Simulation summary

r2SCAN+rVV10 gives monoclinic SnNa2Se3 (space group C2/m) a unit-cell volume (Z = 4) of 577.4 Å³.
DFT (r2SCAN) gives triclinic Co2Y13 (space group P-1) a unit-cell volume (Z = 1) of 458.6 Å³.
PET-OMAD-S (machine-learned potential) gives rhombohedral Pd2SrSb (space group R-3m) a unit-cell volume (hexagonal axes, 12 atoms) of 279.0 Å³.
rev-vdW-DF2 gives hexagonal NbB2 a unit-cell volume of 27.91 Å³, a number of formula units Z of 1 and a volume per atom of 9.304 Å³.